Cu2 Pd8 Zr1 (C2/m)
functional: r2SCAN
unit cell volume: 326.0 Å³
number of formula units Z: 2

Ca2Pd2CuGe3 (Pm)
functional: r2SCAN
volume of the conventional unit cell (Z = 1): 154.3 Å³

SrAl2ZrO6 (I-42m)
functional: r2SCAN
unit cell volume (20 atoms): 202.8 Å³

Fe3PdPtNi2 (P-1)
functional: EAM (force field)
volume of the conventional unit cell: 169.2 Å³
number of formula units Z: 2